Calculated properties

formula & space group & method & redness minus yellowness (a* − b*) \\
\hline
BiNi$_2$O$_4$ & Fd$\bar{3}$m & r2SCAN meta-GGA & 7.4 \\